Computed values

We ran r2SCAN on Lu5Pb3 (space group P63/mcm) and found that its ε2 at 0.5 eV excluding the intraband (Drude) term is 24, its ε2 at 0.75 eV excluding the intraband (Drude) term is 21, its ε2 at 1 eV excluding the intraband (Drude) term is 20, its ε2 at 1.25 eV excluding the intraband (Drude) term is 19, its ε2 at 1.5 eV excluding the intraband (Drude) term is 17 and its ε2 at 2 eV excluding the intraband (Drude) term is 25.
We ran r2SCAN on intermetallic Sc3Ru2Zn (space group P-3m1) and found that its ε2 at 0.5 eV excluding the intraband (Drude) term is 97, its ε2 at 0.75 eV excluding the intraband (Drude) term is 60, its ε2 at 1 eV excluding the intraband (Drude) term is 45, its ε2 at 1.25 eV excluding the intraband (Drude) term is 24, its ε2 at 1.5 eV excluding the intraband (Drude) term is 17 and its ε2 at 2 eV excluding the intraband (Drude) term is 15.
We ran r2SCAN on orthorhombic perovskite EuNbO3 and found that its ε2 at 0.5 eV excluding the intraband (Drude) term is 2.4, its ε2 at 0.75 eV excluding the intraband (Drude) term is 7.2, its ε2 at 1 eV excluding the intraband (Drude) term is 11, its ε2 at 1.25 eV excluding the intraband (Drude) term is 5.4, its ε2 at 1.5 eV excluding the intraband (Drude) term is 3.8 and its ε2 at 2 eV excluding the intraband (Drude) term is 2.5.
We ran r2SCAN on Mg8RuSn2 (space group Immm) and found that its ε2 at 3 eV excluding the intraband (Drude) term is 20 and its ε2 at 5 eV excluding the intraband (Drude) term is 3.9.
We ran r2SCAN on intermetallic SrCa3Pd (space group Amm2) and found that its ε2 at 0.5 eV excluding the intraband (Drude) term is 87, its ε2 at 0.75 eV excluding the intraband (Drude) term is 41, its ε2 at 1 eV excluding the intraband (Drude) term is 23, its ε2 at 1.25 eV excluding the intraband (Drude) term is 16, its ε2 at 1.5 eV excluding the intraband (Drude) term is 12 and its ε2 at 2 eV excluding the intraband (Drude) term is 4.8.
We ran r2SCAN on lanthanum palladium phosphide (LaPdP) (space group P-6m2) and found that its ε2 at 0.5 eV excluding the intraband (Drude) term is 3.3, its ε2 at 0.75 eV excluding the intraband (Drude) term is 2.8, its ε2 at 1 eV excluding the intraband (Drude) term is 3.4, its ε2 at 1.25 eV excluding the intraband (Drude) term is 5.3, its ε2 at 1.5 eV excluding the intraband (Drude) term is 9.8 and its ε2 at 2 eV excluding the intraband (Drude) term is 24.
When CeCo3B2 (space group P6/mmm) is calculated with r2SCAN, the ε2 at 3 eV excluding the intraband (Drude) term is 15 and the ε2 at 5 eV excluding the intraband (Drude) term is 9.3.
When barium platinum arsenide (Ba2Pt8As) (space group Amm2) is calculated with r2SCAN, the ε2 at 0.5 eV excluding the intraband (Drude) term is 71, the ε2 at 0.75 eV excluding the intraband (Drude) term is 50, the ε2 at 1 eV excluding the intraband (Drude) term is 42, the ε2 at 1.25 eV excluding the intraband (Drude) term is 30, the ε2 at 1.5 eV excluding the intraband (Drude) term is 28 and the ε2 at 2 eV excluding the intraband (Drude) term is 22.
We ran r2SCAN+rVV10 on intermetallic LaIn3Bi2 (space group C2/c) and found that its ε2 at 3 eV excluding the intraband (Drude) term is 14 and its ε2 at 5 eV excluding the intraband (Drude) term is 5.1.
When CaPt2Si3 (space group C2/m) is calculated with r2SCAN, the ε2 at 0.5 eV excluding the intraband (Drude) term is 36, the ε2 at 0.75 eV excluding the intraband (Drude) term is 33, the ε2 at 1 eV excluding the intraband (Drude) term is 32, the ε2 at 1.25 eV excluding the intraband (Drude) term is 30, the ε2 at 1.5 eV excluding the intraband (Drude) term is 25 and the ε2 at 2 eV excluding the intraband (Drude) term is 21.
We ran r2SCAN on intermetallic MgAg12Al3 (space group P4/mmm) and found that its ε2 at 3 eV excluding the intraband (Drude) term is 8.0 and its ε2 at 5 eV excluding the intraband (Drude) term is 3.9.
We ran r2SCAN on intermetallic RhAl2 (space group I4/mmm) and found that its ε2 at 0.5 eV excluding the intraband (Drude) term is 0.00, its ε2 at 0.75 eV excluding the intraband (Drude) term is 0.07, its ε2 at 1 eV excluding the intraband (Drude) term is 0.82, its ε2 at 1.25 eV excluding the intraband (Drude) term is 2.2, its ε2 at 1.5 eV excluding the intraband (Drude) term is 8.4 and its ε2 at 2 eV excluding the intraband (Drude) term is 13.
When intermetallic ScTaIr6 (space group P4/mmm) is calculated with r2SCAN, the ε2 at 3 eV excluding the intraband (Drude) term is 25 and the ε2 at 5 eV excluding the intraband (Drude) term is 12.
When intermetallic TiNi7 (space group Fm-3m) is calculated with r2SCAN, the ε2 at 3 eV excluding the intraband (Drude) term is 18 and the ε2 at 5 eV excluding the intraband (Drude) term is 7.2.
We ran r2SCAN on intermetallic ZrRuAl3 (space group Pm-3m) and found that its ε2 at 3 eV excluding the intraband (Drude) term is 15 and its ε2 at 5 eV excluding the intraband (Drude) term is 11.
When intermetallic Co3Al (space group Fm-3m) is calculated with r2SCAN, the ε2 at 0.5 eV excluding the intraband (Drude) term is 14, the ε2 at 0.75 eV excluding the intraband (Drude) term is 9.7, the ε2 at 1 eV excluding the intraband (Drude) term is 25, the ε2 at 1.25 eV excluding the intraband (Drude) term is 30, the ε2 at 1.5 eV excluding the intraband (Drude) term is 24 and the ε2 at 2 eV excluding the intraband (Drude) term is 12.
We ran r2SCAN on CaLaNi6Pd2B2 (space group P6/mmm) and found that its ε2 at 3 eV excluding the intraband (Drude) term is 12 and its ε2 at 5 eV excluding the intraband (Drude) term is 6.6.
We ran r2SCAN on ThRuH3 (space group Cmcm) and found that its ε2 at 3 eV excluding the intraband (Drude) term is 15 and its ε2 at 5 eV excluding the intraband (Drude) term is 6.0.
When barium gold phosphide (Ba2Au3P) (space group Pmm2) is calculated with r2SCAN, the ε2 at 0.5 eV excluding the intraband (Drude) term is 9.1, the ε2 at 0.75 eV excluding the intraband (Drude) term is 11, the ε2 at 1 eV excluding the intraband (Drude) term is 10, the ε2 at 1.25 eV excluding the intraband (Drude) term is 14, the ε2 at 1.5 eV excluding the intraband (Drude) term is 12 and the ε2 at 2 eV excluding the intraband (Drude) term is 8.0.
When intermetallic PaSc3Ru3 (space group R3m) is calculated with r2SCAN, the ε2 at 3 eV excluding the intraband (Drude) term is 22 and the ε2 at 5 eV excluding the intraband (Drude) term is 11.
We ran r2SCAN on hafnium palladium selenide (Hf6PdSe2) (space group P-62m) and found that its ε2 at 0.5 eV excluding the intraband (Drude) term is 72, its ε2 at 0.75 eV excluding the intraband (Drude) term is 51, its ε2 at 1 eV excluding the intraband (Drude) term is 34, its ε2 at 1.25 eV excluding the intraband (Drude) term is 33, its ε2 at 1.5 eV excluding the intraband (Drude) term is 34 and its ε2 at 2 eV excluding the intraband (Drude) term is 22.
We ran r2SCAN+rVV10 on La2PtS (space group R-3m) and found that its ε2 at 3 eV excluding the intraband (Drude) term is 4.0 and its ε2 at 5 eV excluding the intraband (Drude) term is 8.2.
When intermetallic Mg2In2Bi3 (space group P-1) is calculated with r2SCAN+rVV10, the ε2 at 0.5 eV excluding the intraband (Drude) term is 71, the ε2 at 0.75 eV excluding the intraband (Drude) term is 52, the ε2 at 1 eV excluding the intraband (Drude) term is 40, the ε2 at 1.25 eV excluding the intraband (Drude) term is 30, the ε2 at 1.5 eV excluding the intraband (Drude) term is 29 and the ε2 at 2 eV excluding the intraband (Drude) term is 22.
We ran r2SCAN on intermetallic HfNbIr6 (space group P4/mmm) and found that its ε2 at 0.5 eV excluding the intraband (Drude) term is 32, its ε2 at 0.75 eV excluding the intraband (Drude) term is 26, its ε2 at 1 eV excluding the intraband (Drude) term is 30, its ε2 at 1.25 eV excluding the intraband (Drude) term is 38, its ε2 at 1.5 eV excluding the intraband (Drude) term is 23 and its ε2 at 2 eV excluding the intraband (Drude) term is 25.
When intermetallic SrAl (space group R-3m) is calculated with r2SCAN+rVV10, the ε2 at 0.5 eV excluding the intraband (Drude) term is 50, the ε2 at 0.75 eV excluding the intraband (Drude) term is 25, the ε2 at 1 eV excluding the intraband (Drude) term is 15, the ε2 at 1.25 eV excluding the intraband (Drude) term is 11, the ε2 at 1.5 eV excluding the intraband (Drude) term is 17 and the ε2 at 2 eV excluding the intraband (Drude) term is 15.
When indium selenide (In2Se) (space group P63/mmc) is calculated with r2SCAN+rVV10, the ε2 at 3 eV excluding the intraband (Drude) term is 15 and the ε2 at 5 eV excluding the intraband (Drude) term is 7.8.
We ran r2SCAN on zirconium titanium gold carbide (Zr2TiAuC) (space group P4/mmm) and found that its ε2 at 3 eV excluding the intraband (Drude) term is 14 and its ε2 at 5 eV excluding the intraband (Drude) term is 13.
When V3CoNi4 (space group I4/mmm) is calculated with r2SCAN, the ε2 at 0.5 eV excluding the intraband (Drude) term is 66, the ε2 at 0.75 eV excluding the intraband (Drude) term is 63, the ε2 at 1 eV excluding the intraband (Drude) term is 51, the ε2 at 1.25 eV excluding the intraband (Drude) term is 48, the ε2 at 1.5 eV excluding the intraband (Drude) term is 45 and the ε2 at 2 eV excluding the intraband (Drude) term is 36.
When yttrium rhodium phosphide (Y3Rh7P2) (space group Cmmm) is calculated with r2SCAN, the ε2 at 3 eV excluding the intraband (Drude) term is 13 and the ε2 at 5 eV excluding the intraband (Drude) term is 7.4.
We ran r2SCAN on intermetallic Sc5Nb (space group Cmmm) and found that its ε2 at 3 eV excluding the intraband (Drude) term is 11 and its ε2 at 5 eV excluding the intraband (Drude) term is 4.2.
We ran r2SCAN on lanthanum nickel platinum phosphide (La2NiPtP2) (space group P-6m2) and found that its ε2 at 0.5 eV excluding the intraband (Drude) term is 26, its ε2 at 0.75 eV excluding the intraband (Drude) term is 12, its ε2 at 1 eV excluding the intraband (Drude) term is 21, its ε2 at 1.25 eV excluding the intraband (Drude) term is 23, its ε2 at 1.5 eV excluding the intraband (Drude) term is 14 and its ε2 at 2 eV excluding the intraband (Drude) term is 12.
We ran r2SCAN on lanthanum copper phosphide (LaCu6P2) (space group P4/mmm) and found that its ε2 at 0.5 eV excluding the intraband (Drude) term is 26, its ε2 at 0.75 eV excluding the intraband (Drude) term is 29, its ε2 at 1 eV excluding the intraband (Drude) term is 26, its ε2 at 1.25 eV excluding the intraband (Drude) term is 17, its ε2 at 1.5 eV excluding the intraband (Drude) term is 18 and its ε2 at 2 eV excluding the intraband (Drude) term is 14.